Mg5CdS6 (C2/m), Li on Cd's site, in the growth that favours it most; r2SCAN with HSE06 band edges; energy of defect formation with the Fermi level at the gap centre: -0.59 eV
cubic TiTaFePt (F-43m, #216), on the lattice of TiTaFeCo; BLYP; magnetic moment per atom: 0.29 μB/atom
monoclinic Rb3U2NpSe6 (C2/m, #12); r2SCAN+rVV10; electron effective mass m_n* (density of states): 1.1 m0; electron effective density of states (Nc) at 300 K: 2.9e+19 cm⁻³; E(next same-spin CB) − E(lowest CB): 0.01 eV; hole mass: 4.1 m0; hole density-of-states effective mass: 4.7 m0; effective valence band density of states (300 K): 2.6e+20 cm⁻³
K4Sm3NpS8 (R-3m); r2SCAN+rVV10; hole effective mass in the ab plane: 1.5 m0; hole mass parallel to the c-axis: 34 m0
kesterite Cu2BeSnSe4, Be-on-Cu antisite (Be_Cu), site 2c at 0 0.5 0.25, in the growth that favours it most; r2SCAN with HSE06 band edges; energy of formation for net charge +1 with the electron chemical potential at the VBM: -0.04 eV; energy of formation for net charge 0 with the electron chemical potential at the VBM: 1.15 eV
orthorhombic LiCaAs (Pnma, #62); r2SCAN+rVV10; ρ_calc: 3.34 g/cc; ΔE vs. competing phases: -85 meV per atom; cohesive energy: 3.54 eV per atom
TmOI (P4/nmm), O on I's site; DD-RSH-CAM (remark: 4f levels left out); E(−/+) - E_VBM: 1.71 eV; E_CBM - E(−/+): 3.27 eV
rhombohedral TlCmS2 (R-3m, #166); r2SCAN+rVV10 shifted to the HSE06 gap; ordinary-ray index of refraction at a wavelength of 589 nm: 2.87; real part of the refractive index for E ∥ c at 589 nm: 2.85
cubic HfZrRhCu (F-43m, #216); DFT (r2SCAN); total DOS at the Fermi energy calculated with SOC: 0.78 per eV per atom; E_coh (SOC): 5.66 eV per atom
tetragonal NaYTe4O10 (P42/nbc, #133), on the r2SCAN structure; G0W0 from PBE; computed VBM–CBM gap: 5.08 eV
glassy Al2O3-La2O3-SiO2 (molar ratio 73.3:17.1:9.5); r2SCAN+rVV10 (remark: a learned potential made the glass); specific heat capacity in the harmonic approximation at 100 K: 0.204 J/(g K); specific heat capacity in the harmonic approximation at 150 K: 0.329 J/(g K); specific heat capacity in the harmonic approximation at 200 K: 0.436 J/(g K); specific heat capacity in the harmonic approximation at 250 K: 0.524 J/(g K); specific heat capacity in the harmonic approximation at 300 K: 0.592 J/(g K); specific heat capacity in the harmonic approximation at 400 K: 0.687 J/(g K)
Nb3Be2 (P4/mbm); DFT (r2SCAN); ε_2^inter(0.5 eV): 93; ε_2^inter(0.75 eV): 58; ε_2^inter(1 eV): 37; ε_2^inter(1.25 eV): 30; ε_2^inter(1.5 eV): 26; ε_2^inter(2 eV): 18
orthorhombic BaAgScTe3 (Cmcm, #63); r2SCAN+rVV10 shifted to the HSE06 gap; computed offset of the absorption onset above the band gap: 0.37 eV; direct optical absorption onset E_onset at 10 μm⁻¹: 2.25 eV; α_dir(589 nm): 5.2 per μm; theoretical maximum power conversion efficiency of a 0.5 μm thick solar cell from direct absorption: 20.6 %
rhombohedral Li4SrAs2 (R-3m, #166); DFT (PBEsol); reciprocal of the direction-averaged inverse hole effective mass: 0.340 m0; Voigt–Reuss–Hill shear modulus: 33.92 GPa; Young's modulus (Voigt–Reuss–Hill average): 79.06 GPa; C11: 96.94 GPa; C12: 16.57 GPa
rhombohedral RbCmPo2 (R-3m, #166); r2SCAN+rVV10; heat of formation: -1.30 eV per atom
rhombohedral CaSc2TiO6 (R3, #146); G0W0+BSE; lowest direct exciton binding energy: 0.961 eV; lowest bright exciton energy: 5.150 eV; n_BSE(589 nm): 2.115
orthorhombic Pu2NCl3 (Ibam, #72); DFT (r2SCAN); E_above_hull: 1 meV per atom; cohesive energy: 4.74 eV per atom; ρ_calc: 7.35 g/cc; formation enthalpy with spin-orbit coupling: -2.166 eV per atom
ZrS2(0001)/hexagonal ZnS(10-10) [4H polytype] heterojunction; r2SCAN+rVV10 with HSE06 band edges; valence-band edge of ZrS2 above that of ZnS: -0.557 eV; conduction-band edge of ZrS2 above that of ZnS: -2.33 eV
Sc2S2Se (Immm); DFT (r2SCAN); reciprocal of the direction-averaged inverse hole effective mass: 0.353 m0
Ba3MnTi2O8 (P-3m1); hybrid DFT (HSE06); largest magnitude of the magnetisation integrated over one Mn-centred atomic sphere: 4.27 μB
ZrPtGe (P63mc); HSEsol; computed VBM–CBM gap: 0.00 eV
Mg3Ir2Si (Fd-3m); DFT (r2SCAN); CIELAB lightness L*: 75; colour parameter a*: 4; color parameter b*: 0.00; chroma in the CIE L*a*b* colour space: 4
Ni2Si(001) on top of Bi2Ti4O11(100); r2SCAN+rVV10; shortest distance across the interface: 1.62 angstrom; interfacial dipole: 1.23 eV
cubic Cs2NaCuCl6 (Fm-3m, #225); r2SCAN+rVV10 shifted to the HSE06 gap; refractive index in the long-wavelength limit: 2.07; high-frequency dielectric constant: 4.30; refractive index n (λ = 589 nm): 2.92; direct optical absorption onset E_onset at 1 μm⁻¹: 1.61 eV; computed offset of the absorption onset above the band gap: 0.17 eV; direct optical absorption onset E_onset at 10 μm⁻¹: 1.90 eV
C12H11IN2O (P-1); hybrid DFT (HSE06); computed VBM–CBM gap: 3.95 eV
tetragonal FeNi4Pt4 (I4/mmm, #139); DFT (r2SCAN); Ni–Ni nearest-neighbor distance: 2.53 angstrom; nearest-neighbour bond length d(Fe–Pt): 2.63 angstrom
orthorhombic NbFeGe (Ima2, #46), no spin; DFT (r2SCAN); ρ_calc: 8.75 g/cc; cohesive energy: 5.16 eV per atom; DOS at the Fermi level: 0.694 per eV per atom
monoclinic PdF2 (P21/c, #14); DFT (r2SCAN); E_g (r2SCAN, no SOC): 0.88 eV
monoclinic Ca2Ru2CAs2 (C2/m, #12); DFT (r2SCAN); resistivity × MFP, worst axis: 45.8 ×10⁻¹⁶ Ω m²
tetragonal LiGa2Ge2 (I-42d, #122); linear response in r2SCAN; electron-phonon coupling parameter λ_el-ph: 0.52
Co2(PO4)Cl (C2/c); r2SCAN+U; heat of formation: -1.86 eV per atom
orthorhombic BaP4Te2 (Pnma, #62), at 600 K; r2SCAN+rVV10; median v_g of heat-carrying phonons along the direction of lowest κ: 1.3 km/s; median τ of heat-carrying phonons along the direction of lowest κ: 6.2 ps